Ag2ZnPbS4 (I-4), -0.5% biaxial strain parallel to (001)
functional: r²SCAN+rVV10
energy relative to the unstrained cell: 0.161 meV/atom
mean in-plane stress, positive in tension: -0.222 GPa